Compound, Space group, Method, Remark, Magnetic moment per formula unit [μB]
Fe3CoPtNi7, #25, vdW-DF-cx, another spin order may be lower, 15.01
TlIn7P8, #216, r²SCAN+rVV10, -, 0.00
GdIn3O6, P2/c, r²SCAN, the magnetic order is undecided, 0.00
CsRuIO6, #149, r²SCAN, -, 2.00
YCo4Ga, #66, r²SCAN, -, 6.43
CuHgBe2GaTe5, #5, r²SCAN+rVV10, -, 0.00
Zn3Al2As4, #38, HSE, -, 0.00
ScCoGe, Pnma, r²SCAN, -, 0.00
NaBeP, #129, r²SCAN, -, 0.00
Mn2Ti3O8, #12, r²SCAN+U+rVV10, -, 0.00
Y2VRu5Si2, #127, r²SCAN, -, 0.00
Sr3Ga2Ge4O14, #5, HSE, -, 0.00
Sc4Pt7Ga6, Im-3m, GGA-PBE, -, 0.00
CsLi4BrCl4, #38, r²SCAN, -, 0.00
Li3PS4, I-42m, r²SCAN, -, 0.00
Sr2VP2O9, #9, PBE+U, -, 0.99
AgCrSe2, #160, r²SCAN+rVV10, -, 0.00
GdAg12Cd5GaSn5Te12Se12, P1, r²SCAN+rVV10, the magnetic order is undecided, 7.00
BaPbS2, #14, r²SCAN+rVV10, -, 0.00
ScFeCl6, #146, HSEsol, another spin order may be lower, 5.00
Dy2O3, R-3c, r²SCAN, 4f moments left out, 0.00
Mn2GaB6, R-3m, vdW-DF-cx+SOC, another spin order may be lower, 5.37
Cu3Ti2F14, #2, r²SCAN+U, the magnetic order is undecided, 1.00
SnVAsO6, #149, GGA-PBEsol, not the ground state, 1.76
M-EuTaO4, -, mBEEF, -, 6.0
MnPtO4, #109, PBEsol+SOC, not the ground state, 2.95
BaMnOsO6, #149, HSEsol, another spin order may be lower, 3.00
TiNi, #62, r²SCAN, -, 0.00
Ba4SrFeW2O12, P2/m, r²SCAN+U, -, 0.00
Ta4FeSi, #124, r²SCAN, -, 0.00
Pb2ZnReO6, #87, HSE, another spin order may be lower, 1.0
defect chalcopyrite ZnGa2S4, I-4, r²SCAN+rVV10, -, 0.00